Simulation summary

Calculations on a Li–B defect pair (LiGa–BGa) in hexagonal GaN with HSE (remark: the host may rearrange around B_Ga–Li_Ga(+1)) yield a spin magnetic moment in the +1 charge state of 1 μ_B.
Calculations on a Sn–C defect pair (SnIn–CO) in bixbyite In2O3 (space group No. 206) with HSE yield a spin magnetic moment in the +2 charge state of 1 μ_B and a spin magnetic moment in the 0 charge state of 1 μ_B.
Calculations on a P atom occupying a Si lattice site (PSi) in beta-Si3N4 (space group No. 176) with HSE (remark: some electrons of P_Si(-3) may be the host's own) yield a spin magnetic moment in the -3 charge state of 0 μ_B.
Calculations on a vacancy–F defect pair (VGa–FO) in beta-Ga2O3 with HSE yield a spin magnetic moment in the 0 charge state of 2 μ_B, a spin magnetic moment in the -1 charge state of 1 μ_B and a spin magnetic moment in the -2 charge state of 0 μ_B.
Calculations on a Sr–Ca defect pair (SrZr–CaZr) in monoclinic ZrO2 with HSE yield a spin magnetic moment in the -4 charge state of 0 μ_B.
Calculations on C on B's site in h-BN (space group P63/mmc) with HSE yield a spin magnetic moment in the +1 charge state of 0 μ_B, a spin magnetic moment in the 0 charge state of 1 μ_B and a spin magnetic moment in the -1 charge state of 0 μ_B.
Calculations on Ga on Sn's site next to N on O's site in alpha-SnO (space group P4/nmm) with HSE yield a spin magnetic moment in the 0 charge state of 0 μ_B and a spin magnetic moment in the -2 charge state of 0 μ_B.
Calculations on substitutional Te (TeGe) in α-Ge with HSE yield a spin magnetic moment in the +2 charge state of 0 μ_B.
Calculations on a vacancy–P defect pair (VMo–PS) in 2H-MoS2 (space group No. 194) with HSE (remark: P_S–v_Mo(0) can rearrange into a lower defect; P_S–v_Mo can rearrange into a lower defect) yield a spin magnetic moment in the 0 charge state of 1 μ_B.
With HSE, we obtain for a H–H defect pair (H_i–H_i) in theta-Al2O3 a spin magnetic moment in the +2 charge state of 0 μ_B, a spin magnetic moment in the 0 charge state of 0 μ_B and a spin magnetic moment in the -2 charge state of 0 μ_B.